YAu2 (I4/mmm) by PET-MAD (a learned potential that was trained on r2SCAN), at its own relaxed structure and not DFT's → cell volume 126.2 Å³, number of atoms in the cell 6
InSc3O6 (R3) by SevenNet-l3i5 (machine-learned potential) → cell volume (hexagonal axes) 369.1 Å³, number of formula units Z 3, volume per atom 12.30 Å³
CsNa2NbSe4 (I-42m) by DFT-LDA → cell volume 486.7 Å³, number of formula units Z 2, volume per atom 30.42 Å³
ZrTi3O8 (Cmmm) by SevenNet-l3i5 (machine-learned potential) → cell volume 272.3 Å³, number of formula units Z 2, volume per atom 11.34 Å³